First-principles data

| formula | space group | case | method | remark | result |
|---|---|---|---|---|---|
| VC$_{10}$N$_2$H$_8$F$_3$ | I222, no. 23 | - | r²SCAN+rVV10 and HSE06 | - | highest infrared-active longitudinal optical mode frequency 3179 cm⁻¹ |
| Al$_2$Ba$_3$N$_4$ | C2/c, no. 15 | - | r2SCAN meta-GGA | - | rms atomic displacement of barium per Cartesian direction at 0 K 0.041 Å; rms atomic displacement of aluminum per Cartesian direction at 0 K 0.045 Å; rms atomic displacement of nitrogen per Cartesian direction at 0 K 0.060 Å |
| SrGa2P2 | R-3m | - | r²SCAN+SOC | The undoped crystal's own electrons and holes change the coefficient by 10 μV/K or more up to 10¹⁸ per cm³ at 600 K and up to 10¹⁹ at 900 K, and the second set's often at heavier doping and lower temperature too. Those values hang on the gap, and on giving electrons and holes the same relaxation time. r2SCAN usually makes a gap too narrow. HSE06 gives these bands a gap of 0.56 eV | intrinsic S at 300 K 129 μV/K; intrinsic S at 600 K 31 μV/K; intrinsic S at 900 K -1 μV/K |
| CuZrGe | P4/nmm, no. 129 | (0 0 1) face, t$_{film}$ = 13.3 Å | BEEF-vdW | - | mean density of states in a window of roughly ±0.2 eV centred on E$_F$ 0.557 states/eV per atom |